Simulation summary

Sr2TiSnO6 (space group Fm-3m) was studied in DFT-PBE, where its volume of the conventional unit cell (40 atoms) equals 523.2 Å³.
Within mBEEF, Ba4MgS5 (space group R-3m) is found to have a volume of the conventional unit cell (hexagonal axes) of 895.6 Å³ and a number of formula units Z of 3.
Within rev-vdW-DF2, TiPtS4 (space group P2/m) is found to have a volume of the conventional unit cell (Z = 1) of 113.4 Å³.
Within DFT (LDA), SrPdAs (space group P6_3/mmc, #194) is found to have a volume of the conventional unit cell of 134.2 Å³, a number of formula units Z of 2 and a volume per atom of 22.36 Å³.
Within r2SCAN+D3(BJ)-ATM, Ge2H6O2Te (space group Cmcm, #63) is found to have a volume of the conventional unit cell of 626.2 Å³, a number of formula units Z of 4 and a volume per atom of 14.23 Å³.
Be2Hg2Se3S (space group Pm) was studied in optPBE-vdW, where its volume of the conventional unit cell (8 atoms) equals 181.0 Å³ and its volume per atom equals 22.63 Å³.
Within DFT-PBE, SbAlPAs (space group P3m1, #156) is found to have a volume of the conventional unit cell (Z = 1) of 111.0 Å³.
Within DFT-r2SCAN, Cu3CrTe4 (space group P-43m) is found to have a volume of the conventional unit cell (Z = 1) of 204.5 Å³.
Within DFT-r2SCAN, YCoSn (space group Pnma, #62) is found to have a volume of the conventional unit cell (12 atoms) of 241.1 Å³.
Within HSE12+SOC, Cu2MgSiSe2Te2 (space group Fmm2, #42) is found to have a volume of the conventional unit cell of 799.3 Å³ and a number of atoms in the cell of 32.
Sn2N2S (space group P6_3/mmc, #194) was studied in DFT-PBE (remark: doubtful), where its volume of the conventional unit cell equals 153.5 Å³ and its number of atoms in the cell equals 10.
MnAl2O5 (space group Cmcm, #63) was studied in DFT-HSE06, where its volume of the conventional unit cell (Z = 4) equals 310.4 Å³.